crystal	symmetry	theory	calculated onset above band gap [eV]	onset of direct absorption at 10 per μm [eV]	direct absorption at 589 nm [per μm]	efficiency of an ideal solar cell 0.5 μm thick by direct absorption [%]
ZnCoON	P4/nmm	r2SCAN shifted to the HSE06 gap	0.15	2.71	0.00	12.5